First-principles data

Pd2Ge3 (P63/mmc); PBEsol+DMFT; coefficient of the T-linear term in the electronic heat capacity: 3.955 mJ/(mol K²)
orthorhombic Al₃Cu₂Rh (Cmmm); PBEsol+DMFT; coefficient of the T-linear term in the electronic heat capacity: 3.138 mJ/(mol K²)
trigonal CrMo₂VN₄ (P3m1); PBEsol+DMFT; coefficient of the T-linear term in the electronic heat capacity: 11.344 mJ/(mol K²)
rhombohedral Ni₃Co (R3̄m), under biaxial strain of +0.8% in the (0001) plane; PBEsol+DMFT; coefficient of the T-linear term in the electronic heat capacity: 73.80 mJ/(mol K²)
monoclinic TiSnTe₄ (P2/m); PBEsol+DMFT; coefficient of the T-linear term in the electronic heat capacity: 5.622 mJ/(mol K²)
monoclinic PdTeI₂ (P2₁/m); PBEsol+DMFT; coefficient of the T-linear term in the electronic heat capacity: 0.624 mJ/(mol K²)
tetragonal NiCo₂Ti (I4̄m2); PBEsol+DMFT; coefficient of the T-linear term in the electronic heat capacity: 41.12 mJ/(mol K²)
NiAg3 (P4/nmm), on the lattice of NiPt3; PBEsol+DMFT; coefficient of the T-linear term in the electronic heat capacity: 9.092 mJ/(mol K²)
tetragonal NiCoFeMn (I4̄m2), 6 GPa; PBEsol+DMFT; coefficient of the T-linear term in the electronic heat capacity: 58.52 mJ/(mol K²)
tetragonal RuCrZrV (P4mm); PBEsol+DMFT; coefficient of the T-linear term in the electronic heat capacity: 14.040 mJ/(mol K²)
MgLaNi2Ge2 (P-3m1); PBEsol+DMFT; coefficient of the T-linear term in the electronic heat capacity: 10.656 mJ/(mol K²)
trigonal WTaTi (P3m1); PBEsol+DMFT; coefficient of the T-linear term in the electronic heat capacity: 8.133 mJ/(mol K²)